formula & symmetry & functional & result \\
\hline
Au$_{3}$Zn & I4/mmm & DFT (LDA) & unit cell volume 128.3 Å³; number of atoms in the cell 8 \\
germanium ditelluride & Fdd2 & PET-MAD-S 1.6 (machine-learned potential) & unit cell volume (Z = 24) 2740 Å³ \\
InGaSeTe & P-6m2 & r²SCAN+D3(BJ) & unit cell volume 240.6 Å³; number of formula units Z 2; volume per atom 30.08 Å³ \\
OsSb2 & Pnnm & AM05 & unit cell volume 127.0 Å³; number of formula units Z 2 \\
Mg$_{4}$GeSiO$_{8}$ & F-43m & DFT (r2SCAN) & unit cell volume 542.6 Å³; number of formula units Z 4 \\
disulfur dinitride & P2$_{1}$/c & HSE06+D3 & unit cell volume 131.7 Å³; number of formula units Z 2 \\
Ti4O7 & P-1 & B3LYP & unit cell volume 240.0 Å³; number of atoms in the cell 22 \\
Hf$_{3}$TcRu$_{2}$ & P4/mmm & DFT (r2SCAN) & unit cell volume (Z = 1) 101.6 Å³ \\
MnFeCo$_{3}$Pt$_{3}$ & P4mm & PET-OMat-S (machine-learned potential) & unit cell volume 104.5 Å³; number of atoms in the cell 8 \\
K$_{2}$LiScBr$_{6}$ & Fm-3m & r²SCAN+rVV10 & unit cell volume (Z = 4) 1175 Å³ \\
KLaTe$_{2}$ & R-3m & MACE-MPA-0 (machine-learned potential) & unit cell volume (hexagonal axes, 12 atoms) 481.0 Å³ \\
alpha-LiGaO2 & R-3m & DFT (PBEsol) & unit cell volume (hexagonal axes, 12 atoms) 106.3 Å³ \\
ScTaAg & P4/nmm & SCAN & unit cell volume 113.1 Å³; number of formula units Z 2 \\
ZrFe$_{2}$Cu & R-3m & DFT (r2SCAN) & unit cell volume (hexagonal axes, 36 atoms) 511.9 Å³ \\
MgNi$_{2}$AsP & Fmm2 & HSE12 & unit cell volume 280.5 Å³; number of atoms in the cell 20 \\
Cr$_{5}$Ga & P-3m1 & DFT (r2SCAN) & unit cell volume (Z = 1) 79.50 Å³ \\
Ti$_{2}$InN & R-3m & N12 & unit cell volume (hexagonal axes) 170.2 Å³; number of atoms in the cell 12; volume per atom 14.18 Å³ \\
Ga$_{2}$AlTe$_{4}$ & P1 & PET-OMat-S (machine-learned potential) & unit cell volume 471.6 Å³; number of atoms in the cell 14 \\
Sb4SeS3Te2 & Pm & PBE+D3(BJ) & unit cell volume 264.3 Å³; number of formula units Z 1 \\
AuSb2 & Pnnm & DFT (PBEsol) & unit cell volume 155.4 Å³; number of atoms in the cell 6 \\
RbGeO6I & P312 & DFT (PBEsol) & unit cell volume 141.2 Å³; number of formula units Z 1; volume per atom 15.69 Å³ \\
Ta$_{4}$W$_{18}$AsP & P4mm & DFT (r2SCAN) & unit cell volume 384.7 Å³; number of formula units Z 1; volume per atom 16.03 Å³ \\
Zr$_{12}$PtC$_{8}$Bi$_{8}$ & R-3m & DFT (r2SCAN) & unit cell volume (hexagonal axes, Z = 3) 1717 Å³ \\
2H-indium arsenide & - & DFT (PBEsol) & unit cell volume 112.2 Å³; number of atoms in the cell 4 \\
LaNi$_{5}$As$_{3}$ & Cmcm & DFT (r2SCAN) & unit cell volume (Z = 4) 533.2 Å³ \\
Fe$_{3}$Pd$_{5}$ & Pm & DFT (PBEsol) & unit cell volume 108.9 Å³; number of formula units Z 1 \\
SrAu$_{2}$AgZn$_{2}$ & C2/m & HISS & unit cell volume 252.8 Å³; number of atoms in the cell 12 \\
TaTe3 & Cmcm & optB86b-vdW & unit cell volume (Z = 4) 424.2 Å³ \\
Tl$_{2}$Cd$_{3}$Se$_{4}$ & P4$_{2}$/mcm & r²SCAN+rVV10 & unit cell volume (18 atoms) 508.7 Å³ \\
TiV$_{2}$C$_{2}$ & R-3m & TM & unit cell volume (hexagonal axes, Z = 3) 157.6 Å³ \\
B2 KCl & Pm-3m & DFT (PBE) & unit cell volume 56.41 Å³; number of atoms in the cell 2 \\
Cs$_{4}$KBaNi$_{6}$O$_{12}$ & P-1 & r²SCANh & unit cell volume 819.4 Å³; number of atoms in the cell 48 \\